Calculations on Pb4S2SeTe in C2/m with HSE06 yield a theoretical bandgap energy of 0.94 eV.
With r2SCAN+U, we obtain for a neutral oxygen-site vacancy in FeK2P2O7 in P-421m (Wyckoff position 4e at (0.36, 0.86, 0.77), O-rich limit) a defect formation energy of 4.61 eV.
Calculations on VSnI4 in C2/m with r2SCAN+U+rVV10 yield a net magnetization of 0.50 μB/atom.
With HSEsol, we obtain for HfAu2Al in P63/mmc a theoretical bandgap energy of 0.00 eV.
Calculations on a (101)-oriented SnIn2ZnAs4 surface in I-42m (a half layer of Zn termination above As) with r2SCAN+rVV10 yield a Zn surface-atom displacement along the outward normal, referenced to the slab center of -1.00 angstrom.
Calculations on Ru4PrSb12 in Im-3 with r2SCAN yield an E_form of -0.38 eV atom⁻¹.
With r2SCAN, we obtain for Fe2AuAl3 in P4/mmm a stiffness matrix element C11 of 199 GPa, a stiffness matrix element C12 of 94.1 GPa, a stiffness matrix element C13 of 95.7 GPa, a stiffness matrix element C33 of 182 GPa, a stiffness matrix element C44 of 87.6 GPa and a stiffness matrix element C66 of 103 GPa.
With PET-OMat-S (machine-learned potential), we obtain for W5HfTa4 in P4/mmm (remark: without LO-TO splitting) a highest phonon wavenumber at q = 0 (without LO–TO splitting) of 185 cm⁻¹.
Calculations on Ga2PN in P3m1 with MS-PBEl yield an atomic volume of 15.8 Å3/atom.
With r2SCAN+rVV10, we obtain for Gd2BaTe4 in Pnma a spacing between the uppermost valence band and the next one of like spin of 0.07 eV.
With r2SCAN, we obtain for Ga5Rh4Y2 in Fmmm a plasma frequency of 2.80 eV, an RMS Fermi velocity of 3.12 ×10⁵ m/s, a product of resistivity and mean free path of 21.7 ×10⁻¹⁶ Ω m², a smallest principal plasma frequency of 2.34 eV, a highest plasma frequency ω_p in any direction of 3.42 eV and a product of bulk resistivity and mean free path (ρ_0λ) along the optimal axis of 17.5 ×10⁻¹⁶ Ω m².
Calculations on Fe2MgSiP in I4mm (constrained to the CdFe2SiP lattice) with vdW-DF2 yield a near-Fermi-level density of states (DOS, window half-width ≈ 0.2 eV) of 0.808 states/eV per atom.
Calculations on InCo2Sc in Fm-3m (double counting: fixed, bands: r2scan, kelvin: 600) with r2SCAN+DMFT at 600 K with a fixed double counting (remark: with mostly assumed scattering) yield a paramagnetic DMFT electronic thermal conductivity at 600 K of 16.9 W/m·K.
With r2SCAN, we obtain for potassium hexafluorogallate in P21/c an EFG tensor eigenvalue V_zz for Ga of 0.44 ×10²¹ V/m², an asymmetry parameter of the electric field gradient at Ga of 0.48, a magnitude of e²qQ/h at the Ga site of 1.81 MHz and a highest ν_NQR(Ga) of 0.941 MHz.
Calculations on a slab model of the (10-10) surface of BiMg5 (t_film ≈ 8 Å, surface ∥ parent {11-20}_hex, In replacing the outermost Mg) with PBEsol (remark: doubtful) yield a near-Fermi-level density of states (DOS, window half-width ≈ 0.2 eV) of 0.384 states/eV per atom.
Calculations on C16H17BrClNO2 in P-1 with r2SCAN+rVV10 shifted to the HSE06 gap yield a refractive index n (λ → ∞) of 1.71, an ion-clamped dielectric constant of 2.92, a n(589 nm) of 1.74, a static electronic birefringence of 0.174, a birefringence at 589 nm of 0.194 and an Abbe number (ν_d) of 34.